First-principles data

At the r²SCAN+rVV10 level, Au2ZnGeTe4 in #121 shows an interband ε_2 at 3 eV of 11 and an interband ε_2 at 5 eV of 9.3.
At the DFT (r2SCAN) level, Y6SeS5 in #12 shows an interband ε_2 at 3 eV of 1.5 and an interband ε_2 at 5 eV of 3.7.